Computed values

TcOCl2·2H2O (I222) by r2SCAN+rVV10 → unit cell volume 247.6 Å³, number of formula units Z 2, volume per atom 12.38 Å³
orthorhombic MgPdZn (Imma, #74) by PBEsol → unit cell volume 191.2 Å³, number of formula units Z 4
cubic Fr2WBr6 (Fm-3m, #225) by r2SCAN+U+rVV10 → unit cell volume (36 atoms) 1260 Å³
hexagonal CsSnBi (P6_3mc, #186) by PBEsol → unit cell volume 252.8 Å³, number of atoms in the cell 6, volume per atom 42.13 Å³